Q: What does r²SCAN give for tetragonal Hf₄Fe₄Ge₃Si₄ [#139]?
A: The cell volume V is 871.8 Å³ and the number of atoms in the cell is 60.

Q: What does GGA-PBEsol give for hexagonal LuCu₂Al₃ intermetallic [#191]?
A: The cell volume V (Z = 1) is 94.90 Å³.